First-principles data

crystal, space group, theory, result
Au2HfTe3, #12, r2SCAN+rVV10, nearest-neighbour Au–Te distance 2.65 angstrom; nearest-neighbour Hf–Te distance 2.89 angstrom
SrBi(BF4)F6, #14, r2SCAN meta-GGA, nearest-neighbour B–F distance 1.40 angstrom; nearest-neighbour Bi–F distance 1.97 angstrom; nearest-neighbour Sr–F distance 2.46 angstrom
Sc2MgGa, #123, r2SCAN meta-GGA, nearest-neighbour Sc–Ga distance 3.01 angstrom; nearest-neighbour Sc–Mg distance 3.01 angstrom
Sr3Y2PuN6, C2/m, r2SCAN meta-GGA, nearest-neighbour Pu–N distance 2.22 angstrom; nearest-neighbour Y–N distance 2.42 angstrom; nearest-neighbour Sr–N distance 2.63 angstrom
Ba3CuIn, #12, r2SCAN meta-GGA, nearest-neighbour Cu–Cu distance 2.45 angstrom; nearest-neighbour Ba–Cu distance 3.12 angstrom; nearest-neighbour Ba–In distance 3.62 angstrom
Ba2Pd6SbP, #166, r2SCAN meta-GGA, nearest-neighbour Pd–P distance 2.32 angstrom; nearest-neighbour Pd–Sb distance 2.64 angstrom; nearest-neighbour Ba–Pd distance 3.40 angstrom
V2O2F3, #9, r2SCAN+U, nearest-neighbour V–O distance 1.73 angstrom; nearest-neighbour V–F distance 1.92 angstrom
La2H2ICl3, P3m1, r2SCAN+rVV10, nearest-neighbour La–H distance 2.36 angstrom; nearest-neighbour La–Cl distance 2.93 angstrom; nearest-neighbour H–I distance 3.22 angstrom
C8H10N2O4, #2, r2SCAN+rVV10, nearest-neighbour H–O distance 0.98 angstrom; nearest-neighbour H–N distance 1.02 angstrom; nearest-neighbour C–H distance 1.08 angstrom; nearest-neighbour C–O distance 1.22 angstrom; nearest-neighbour C–N distance 1.32 angstrom; nearest-neighbour C–C distance 1.38 angstrom
K2GeTeS2, C2/m, r2SCAN+rVV10, nearest-neighbour Ge–S distance 2.16 angstrom; nearest-neighbour Ge–Te distance 2.52 angstrom; nearest-neighbour K–S distance 3.09 angstrom
RbIn2Sn2Cl7, #44, r2SCAN+rVV10, nearest-neighbour Sn–Cl distance 2.54 angstrom; nearest-neighbour In–Cl distance 2.82 angstrom; nearest-neighbour Rb–Cl distance 3.48 angstrom
ScMgZn4, #216, r2SCAN meta-GGA, nearest-neighbour Zn–Zn distance 2.57 angstrom; nearest-neighbour Mg–Zn distance 3.03 angstrom; nearest-neighbour Sc–Zn distance 3.03 angstrom
Ba2Mg6Zn3, #189, r2SCAN meta-GGA, nearest-neighbour Mg–Zn distance 2.78 angstrom; nearest-neighbour Ba–Zn distance 3.58 angstrom
Sr2Au4GaGe3, #115, r2SCAN meta-GGA, nearest-neighbour Au–Ge distance 2.55 angstrom; nearest-neighbour Au–Ga distance 2.63 angstrom; nearest-neighbour Sr–Ge distance 3.39 angstrom
Ba3Sc2Sb4, #12, r2SCAN+rVV10, nearest-neighbour Sc–Sb distance 2.76 angstrom; nearest-neighbour Ba–Sb distance 3.42 angstrom
LiAsTeO6, P-31c, r2SCAN meta-GGA, nearest-neighbour As–O distance 1.84 angstrom; nearest-neighbour Te–O distance 1.93 angstrom; nearest-neighbour Li–O distance 2.25 angstrom
plutonium sesquicarbide, #220, r2SCAN meta-GGA, nearest-neighbour C–C distance 1.35 angstrom; nearest-neighbour Pu–C distance 2.54 angstrom
MgPt5, #65, r2SCAN meta-GGA, nearest-neighbour Pt–Pt distance 2.73 angstrom; nearest-neighbour Mg–Pt distance 2.75 angstrom
CsK4CuAs2, P63/mmc, r2SCAN+rVV10, nearest-neighbour Cu–As distance 2.32 angstrom; nearest-neighbour K–As distance 3.26 angstrom; nearest-neighbour Cs–Cu distance 3.34 angstrom
LiHgOCl, #51, r2SCAN+rVV10, nearest-neighbour Li–O distance 2.02 angstrom; nearest-neighbour Hg–O distance 2.05 angstrom; nearest-neighbour Li–Cl distance 2.39 angstrom
Fr6Po2O, #164, r2SCAN+rVV10, nearest-neighbour Fr–O distance 2.92 angstrom; nearest-neighbour Fr–Po distance 4.01 angstrom
Ca2PtGa, #11, r2SCAN meta-GGA, nearest-neighbour Pt–Ga distance 2.49 angstrom; nearest-neighbour Ca–Pt distance 3.04 angstrom; nearest-neighbour Ca–Ga distance 3.08 angstrom
Cr4Rh7Pt, P-1, r2SCAN meta-GGA, nearest-neighbour Rh–Rh distance 2.60 angstrom; nearest-neighbour Cr–Rh distance 2.62 angstrom; nearest-neighbour Rh–Pt distance 2.68 angstrom
LaMn2GeN, #63, r2SCAN meta-GGA, nearest-neighbour Mn–N distance 1.92 angstrom; nearest-neighbour Mn–Ge distance 2.55 angstrom; nearest-neighbour La–N distance 2.73 angstrom
CaP2, P21/c, r2SCAN meta-GGA, nearest-neighbour P–P distance 2.20 angstrom; nearest-neighbour Ca–P distance 2.85 angstrom
Sc6CuAl5, #65, r2SCAN meta-GGA, nearest-neighbour Sc–Cu distance 2.85 angstrom; nearest-neighbour Sc–Al distance 2.88 angstrom
Dy5Co2B6, R-3m, r2SCAN meta-GGA, nearest-neighbour B–B distance 1.78 angstrom; nearest-neighbour Co–B distance 2.09 angstrom; nearest-neighbour Dy–B distance 2.64 angstrom; nearest-neighbour Dy–Co distance 2.79 angstrom
Sr2MgAg4Ge3, #115, r2SCAN meta-GGA, nearest-neighbour Ag–Ge distance 2.57 angstrom; nearest-neighbour Mg–Ag distance 2.71 angstrom; nearest-neighbour Sr–Ge distance 3.35 angstrom
Zr3Co6Si5, Pmmn, r2SCAN meta-GGA, nearest-neighbour Co–Si distance 2.26 angstrom; nearest-neighbour Zr–Co distance 2.68 angstrom; nearest-neighbour Zr–Si distance 2.73 angstrom
(O2)Pd2(HF)2(HF2)F8, #2, r2SCAN+rVV10, nearest-neighbour H–F distance 1.09 angstrom; nearest-neighbour O–O distance 1.14 angstrom; nearest-neighbour Pd–F distance 1.85 angstrom
YSc2CBi, #123, r2SCAN meta-GGA, nearest-neighbour Sc–C distance 2.30 angstrom; nearest-neighbour Y–C distance 2.45 angstrom; nearest-neighbour Y–Bi distance 3.25 angstrom
TlCuHfS3, #63, r2SCAN meta-GGA, nearest-neighbour Cu–S distance 2.28 angstrom; nearest-neighbour Hf–S distance 2.57 angstrom; nearest-neighbour Tl–S distance 3.20 angstrom